At the r²SCAN level, ErAgSn (space group P6₃mc) shows a stiffness matrix element C11 of 150 GPa, a stiffness matrix element C12 of 74.3 GPa, a stiffness matrix element C13 of 41.2 GPa, a stiffness matrix element C33 of 124 GPa and a stiffness matrix element C44 of 53.2 GPa. According to r²SCAN, α-zinc metaphosphate has a heat capacity per unit mass at constant volume and 298 K of 0.636 J/g·K. At the r²SCAN level, HfFeIn5 (space group P4/mmm) shows an E_f of -0.03 eV/atom. According to r2SCAN+rVV10, a cubic ScRh₃(100)/orthorhombic YCuS₂(100) stack has a d_min (film–substrate) of 2.20 Å and an interface dipole of 0.40 eV. At the r²SCAN level, Ga₆NP₅ (space group P3m1) ((0001) in-plane biaxial strain of +1%) shows a volume of 19.0 Å^3/atom. At the r2SCAN with HSE06 band edges level, the W self-interstitial in Zn₂WO₄ (space group C2/c) (under the most favorable growth conditions for the defect) (remark: further charges may be stable) shows a defect formation energy at mid-gap of 4.44 eV. According to r²SCAN, HfV₂Ru₅B₂ (space group P4/mbm) has a DOS at E_F of 0.25 per eV per atom. According to r2SCAN+rVV10 with HSE06 band edges, the Si self-interstitial in Ge₂SiS₄ (space group P2₁/c) (remark: further charges may be stable) has a zero-phonon line for hole capture in charge state -2 of 1.66 eV, a relaxation energy E_rel (hole capture, initial charge -2) of 0.37 eV, an average phonon energy ⟨ħω⟩ for hole trapping at a defect of charge -2 of 23 meV, a lower bound on the Huang–Rhys factor S for hole capture in charge state -2 of 15.8, a classical barrier for nonradiative hole capture in charge state -2 of 1.13 eV and a peak emission energy E_em for hole capture at charge -2 (if radiative) of 1.29 eV. According to r2SCAN+rVV10 with HSE06 band edges, antifluorite-type Na₂O(110) covered by Zn(0001) has a Schottky barrier to the conduction band of 0.52 eV. At the r²SCAN level, CaY₄Ag₅ (space group P4/mmm) shows a stiffness matrix element C11 of 93.9 GPa, a stiffness matrix element C12 of 47.5 GPa, a stiffness matrix element C13 of 47.4 GPa, a stiffness matrix element C33 of 94.7 GPa, a stiffness matrix element C44 of 29.0 GPa and a stiffness matrix element C66 of 31.4 GPa. According to r2SCAN+U, K₂NiF₅ (space group P4/mmm) has a distance to the convex hull of 1 meV atom⁻¹ and a mass density of 3.00 g/cm³. At the r²SCAN level, the ZrPdAu₂(001) surface (space group Pmmn) shows a work function φ of 4.52 eV.